Simulation summary

| formula | symmetry | theory | result |
|---|---|---|---|
| SnIrY3 | Cmcm, orthorhombic | r2SCAN meta-GGA | states at the Fermi level per eV per atom of its element (Y 4d) 0.87; states at the Fermi level per eV per atom of its element (Ir 5d) 0.30; states at the Fermi level per eV per atom of its element (Sn 5s) 0.030; states at the Fermi level per eV per atom of its element (Sn 5p) 0.45 |
| Sc6P5S | C2/m, monoclinic | r2SCAN meta-GGA | states at the Fermi level per eV per atom of its element (Sc 3d) 0.27; states at the Fermi level per eV per atom of its element (P 3p) 0.051; states at the Fermi level per eV per atom of its element (S 3p) 0.035 |